* LaGaGe2O7 in P21/c: r2SCAN meta-GGA r2SCAN band gap without spin-orbit coupling 3.76 eV
* (11-20) V4AlC2P surface in #187, 7.4 Å film: OFR2 WF 3.98 eV
* KNaLiAlH6 in #216: r2SCAN+D3(BJ)-ATM average electron effective mass 0.51 m_e
* Ca3BN3 in P4/mmm, (210) surface, ending in half a plane of Ca2N over CaBN2: r2SCAN meta-GGA calculated Eg(surface) 0.64 eV
* Ti3Ni2Pd2Sb4 in #6: r2SCAN meta-GGA 3d orbital population per Ti atom (occupied states) 2.9, barycentre of the filled part of the Ti 3d band referenced to the Fermi energy -2.00 eV, 3d orbital population per Ni atom (occupied states) 8.9, barycentre of the filled part of the Ni 3d band referenced to the Fermi energy -2.32 eV, 4d orbital population per Pd atom (occupied states) 9.4, barycentre of the filled part of the Pd 4d band referenced to the Fermi energy -3.64 eV
* ReRh2 in Immm: GGA-PBEsol min. optical phonon freq. at Γ (imag. as negative) 140.4 cm^-1
* AgNb2F12 in #2: HSE06 hybrid DFT calculated band-gap energy 3.26 eV
* AlGe2Sb in #122, +1.6% biaxial strain in the (001) plane: HSE06 hybrid DFT min. optical phonon freq. at Γ (imag. as negative) 69.90 cm^-1
* Sr2CaPd7Pt2 in #166: r2SCAN meta-GGA total spin magnetic moment with spin-orbit coupling 0.00 μB per formula unit
* BaSr3In4 in P4/mmm: r2SCAN meta-GGA C11 62.7 GPa, C12 3.5 GPa, C13 21.2 GPa, C33 46.6 GPa, C44 26.7 GPa, C66 10.2 GPa
* Sr2IrCu in R3m: r2SCAN meta-GGA cell volume per atom 31.1 Å3/atom
* α-SrTa2O6: an optimally tuned hybrid (PBE-based) optimally tuned αSR 24.3 %, quadratic spread of the Wannier function used to tune the functional 1.11 Å²